Computed values

Zr2Ir (I4/mcm); DFT (r2SCAN); unit cell volume (Z = 4): 244.3 Å³
InSnSe3 (P-1); PET-OMat-S (machine-learned potential); volume of the unit cell: 300.5 Å³; number of atoms in the cell: 10; volume per atom: 30.05 Å³
C18H18S4 (P21/c); r2SCAN+rVV10; conventional cell volume (Z = 2): 804.0 Å³
Y4SiGe3 (Cm); GAM; unit cell volume: 355.2 Å³; number of atoms in the cell: 16